Task: estimate the DFT (PBEsol) result for MnZn<sub>3</sub> (space group Cmmm) (remark: not the ground state).
Answer: volume of the conventional unit cell (8 atoms) 106.7 Å³

Q: What does PET-OMat-S (machine-learned potential) give for TiNi<sub>2</sub>P<sub>2</sub> (space group I4/mmm)?
A: The cell volume V is 123.4 Å³, the number of atoms in the cell is 10 and the volume per atom is 12.34 Å³.

Task: estimate the DFT (PBEsol) result for SrCo<sub>3</sub>Ga<sub>2</sub> (space group P6/mmm).
Answer: cell volume (6 atoms) 90.54 Å³

Task: estimate the DFT (r2SCAN) result for cubic perovskite TlMnCl<sub>3</sub>.
Answer: unit cell volume 125.2 Å³ and number of atoms in the cell 5

Q: What does OFR2 give for Sc<sub>2</sub>InS (space group C2/m)?
A: The volume of the conventional unit cell (Z = 2) is 163.7 Å³.

Q: What does MACE-MPA-0 (machine-learned potential) give for LiPd<sub>2</sub>Sb (space group Fm-3m)?
A: The cell volume is 258.7 Å³ and the number of atoms in the cell is 16.

Task: estimate the DFT (LDA) result for ordered CdSe<sub>0.5</sub>Te<sub>0.5</sub> (space group P3m1).
Answer: unit cell volume 120.7 Å³ and number of atoms in the cell 4

Task: estimate the DFT (PBE) result for Cd2SSe (space group P-4m2).
Answer: unit cell volume 111.7 Å³, number of atoms in the cell 4 and volume per atom 27.93 Å³

Task: estimate the r²SCAN+D4 result for ThPo<sub>2</sub>Te<sub>3</sub> (space group Cmcm).
Answer: volume of the unit cell (24 atoms) 980.4 Å³

Q: What does N12 give for BeCdO2 (space group Pmc21)?
A: The volume of the unit cell (Z = 2) is 83.77 Å³.

Task: estimate the rMS-RPBEl result for Ti<sub>5</sub>Ga<sub>3</sub> (space group Cmmm).
Answer: cell volume V (Z = 2) 256.7 Å³

Task: estimate the hybrid DFT (HSE06) result for TiGe (space group Cmcm).
Answer: unit cell volume 126.1 Å³ and number of atoms in the cell 8